DFT results

Formula & Space group & Method & Result \\
\hline
SnNbO4 & C2/c & DFT-r2SCAN & unit cell volume (Z = 8) 613.0 Å³ \\
In5As2Sb3 & I-4m2 & SevenNet-0 (machine-learned potential) & unit cell volume 673.2 Å³; number of atoms in the cell 20 \\